First-principles data

HSEsol run on cubic ScRhNiHg (F4̄3m) finished: cell volume = 245.4 Å³, number of atoms in the cell = 16
GGA-PBEsol run on monoclinic Sc₃InGa₂Al₄Sb₁₀ (C2) finished: conventional cell volume (40 atoms) = 1250 Å³
r²SCAN+rVV10 run on Ir3SeBr7 (P3m1) finished: conventional cell volume (11 atoms) = 276.1 Å³, volume per atom = 25.10 Å³
r2SCAN meta-GGA run on KPb2 (Fd-3m) (remark: doubtful: the k-mesh, or the interpolation on it, may be too coarse) finished: unit-cell volume = 836.9 Å³, number of formula units Z = 8